First-principles data

Ima2 Ca2Al2O5(010) on P3221 SiO2(10-10) by r2SCAN+rVV10 with HSE06 band edges -> VBM of Ca2Al2O5 relative to SiO2 2.24 eV, CBM of Ca2Al2O5 relative to SiO2 -0.338 eV